First-principles data

| Crystal | Space group | System | Theory | Remark | Midgap formation energy [eV] |
|---|---|---|---|---|---|
| BiSiTe3 | R-3 | F on Te's site, in the growth that favours it most | r2SCAN+rVV10 with HSE06 band edges | further charges may be stable | 1.37 |
| MgSO4·H2O | C2/c | Mg vacancy, in the growth that favours it most | r2SCAN with HSE06 band edges | - | -0.14 |
| AgBi2InS5 | Cmc21 | V_In defect, at the chemical potential limit most favorable to the defect | r2SCAN with HSE06 band edges | - | 0.09 |
| CuGeLa3S7 | P63 | La_Ge defect, at the chemical potential limit most favorable to the defect | r2SCAN with HSE06 band edges | - | 2.07 |
| CdI2-type HfS2 | - | H_i defect, at the chemical potential limit most favorable to the defect | r2SCAN+rVV10 with HSE06 band edges | - | 0.94 |
| AgCu2PS4 | I-42m | V_Ag defect, at the chemical potential limit most favorable to the defect | r2SCAN with HSE06 band edges | - | -0.63 |
| triclinic WO3 | P-1 | N on O's site, site 2i at 0.22 0.03 1.01, in the growth that favours it most | r2SCAN with HSE06 band edges | - | 3.31 |
| H-BLaO3 | P21/m | Zr_La defect, at the chemical potential limit most favorable to the defect | r2SCAN with HSE06 band edges | further charges may be stable | 0.60 |
| CuMgO4V | Cmcm | Al_Mg defect, at the chemical potential limit most favorable to the defect | r2SCAN with HSE06 band edges | further charges may be stable | 1.01 |
| MgSe3Zn2 | Cc | Mg_Zn defect, 4a site at x = 0.0, y = 0.25, z = 0.5, growth conditions giving the lowest defect formation energy | r2SCAN with HSE06 band edges | - | 0.03 |
| AcFS | P4/nmm | Cl_S defect, at the chemical potential limit most favorable to the defect | r2SCAN with HSE06 band edges | Its formation energy is below zero at every Fermi level, so either the crystal takes up this defect in bulk, or a competing phase that would limit it isn't listed | -1.77 |
| MgO3Se | Pnma | N_O defect, 4c site (0.07, 0.25, 0.82), most favorable growth conditions for this defect | r2SCAN with HSE06 band edges | - | 3.27 |
| Ag2Se3Si | P21/c | N_Se defect, Wyck. 4e, frac. coords 0.34 0.18 0.02, defect's lowest-energy growth limit | r2SCAN with HSE06 band edges | - | 1.61 |
| CdCu2Se3SnTe | Cm | Li_Cd defect, at the chemical potential limit most favorable to the defect | r2SCAN+rVV10 with HSE06 band edges | further charges may be stable | 0.28 |
| AuS2Y | R-3m | Y_i defect, at the chemical potential limit most favorable to the defect | r2SCAN+rVV10 with HSE06 band edges | further charges may be stable | 3.23 |
| Mg4N4Ti | P-1 | V_Ti defect, at the chemical potential limit most favorable to the defect | r2SCAN with HSE06 band edges | - | 5.50 |